Calculated properties

[r2SCAN meta-GGA] Cu3VSe2S2 (Cmm2): maximum longitudinal piezoelectric modulus e = 0.15 C/m2, maximum longitudinal piezoelectric strain coefficient = 3.5 pC/N, maximum piezoelectric strain constant in shear = 6.6 pC/N, abs(d_h) = 0.4 pC/N, maximum longitudinal piezoelectric voltage coefficient g_33* = 51.3 mV m/N, (k_t²)_max = 0.5 %
[r2SCAN meta-GGA] MgIn2SnO6 (R3): maximum longitudinal piezoelectric modulus e = 0.86 C/m2, maximum longitudinal piezoelectric strain coefficient = 3.9 pC/N, maximum piezoelectric strain constant in shear = 3.6 pC/N, abs(d_h) = 3.5 pC/N, maximum longitudinal piezoelectric voltage coefficient g_33* = 32.8 mV m/N, (k_t²)_max = 2.7 %
[r2SCAN+rVV10 and r2SCAN] Cs2Ag2ZrTe4 (C222): maximum longitudinal piezoelectric modulus e = 0.05 C/m2, maximum longitudinal piezoelectric strain coefficient = 1.9 pC/N, maximum piezoelectric strain constant in shear = 6.4 pC/N, abs(d_h) = 0.0 pC/N, maximum longitudinal piezoelectric voltage coefficient g_33* = 25.7 mV m/N, (k_t²)_max = 0.1 %
[r2SCAN and HSE06] CaYO2(O2) (Cm): maximum longitudinal piezoelectric modulus e = 0.20 C/m2, maximum longitudinal piezoelectric strain coefficient = 2.5 pC/N, maximum piezoelectric strain constant in shear = 5.5 pC/N, abs(d_h) = 0.5 pC/N, maximum longitudinal piezoelectric voltage coefficient g_33* = 33.6 mV m/N, (k_t²)_max = 0.4 %
[r2SCAN+rVV10 and r2SCAN] BaSrMgAs2 (Cmc2_1): maximum longitudinal piezoelectric modulus e = 0.61 C/m2, maximum longitudinal piezoelectric strain coefficient = 19.7 pC/N, maximum piezoelectric strain constant in shear = 28.2 pC/N, abs(d_h) = 5.6 pC/N, maximum longitudinal piezoelectric voltage coefficient g_33* = 133 mV m/N, (k_t²)_max = 5.2 %
[r2SCAN meta-GGA] thallium molybdate (Tl2MoO4) (C2): maximum longitudinal piezoelectric modulus e = 0.41 C/m2, maximum longitudinal piezoelectric strain coefficient = 15.1 pC/N, maximum piezoelectric strain constant in shear = 23.5 pC/N, abs(d_h) = 12.7 pC/N, maximum longitudinal piezoelectric voltage coefficient g_33* = 93.9 mV m/N, (k_t²)_max = 2.9 %
[r2SCAN meta-GGA] Na2Ca2(CO3)3 (Amm2): maximum longitudinal piezoelectric modulus e = 0.11 C/m2, maximum longitudinal piezoelectric strain coefficient = 2.1 pC/N, maximum piezoelectric strain constant in shear = 3.3 pC/N, abs(d_h) = 0.1 pC/N, maximum longitudinal piezoelectric voltage coefficient g_33* = 34.7 mV m/N, (k_t²)_max = 0.2 %
[r2SCAN+rVV10 and r2SCAN] GaPTeSe3 (P1): maximum longitudinal piezoelectric modulus e = 0.28 C/m2, maximum longitudinal piezoelectric strain coefficient = 9.4 pC/N, maximum piezoelectric strain constant in shear = 20.5 pC/N, abs(d_h) = 6.5 pC/N, maximum longitudinal piezoelectric voltage coefficient g_33* = 97.2 mV m/N, (k_t²)_max = 1.7 %
[r2SCAN+U and HSE06] CaFe4(PO4)4 (P1): maximum longitudinal piezoelectric modulus e = 0.56 C/m2, maximum e_31,f = 0.97 C/m2
[r2SCAN meta-GGA] BaCu2ZrS4 (I222): maximum longitudinal piezoelectric modulus e = 0.08 C/m2, abs(d_h) = 0.0 pC/N, (k_t²)_max = 0.2 %, maximum e_31,f = 0.43 C/m2, maximum thin-film energy harvesting figure of merit = 1.5 GPa
[r2SCAN meta-GGA] ordered BeSe0.5S0.5 (P-4m2): maximum longitudinal piezoelectric modulus e = 0.30 C/m2, maximum longitudinal piezoelectric strain coefficient = 1.9 pC/N, maximum piezoelectric strain constant in shear = 3.3 pC/N, abs(d_h) = 0.0 pC/N, maximum longitudinal piezoelectric voltage coefficient g_33* = 29.2 mV m/N, (k_t²)_max = 0.7 %